First-principles data

layered perovskite Sr2RuO4 (space group I4/mmm) (double counting: following, bands: pbesol, kelvin: 300) was studied in PBEsol+DMFT at 300 K, paramagnetic, where its paramagnetic DMFT band gap equals 0.0 eV, its DMFT mass enhancement equals 2.46, its Sommerfeld coefficient γ per formula unit from DMFT equals 23.9 mJ/(mol K²), its maximum persistent local moment μ_loc (one Cartesian component, paramagnetic DMFT) equals 0.78 Bohr magnetons and its largest DMFT instantaneous local moment m_inst along the spin quantisation axis equals 1.767 Bohr magnetons. In the lab, it shows a Sommerfeld coefficient of 38.01 mJ/(mol K²) (normal state).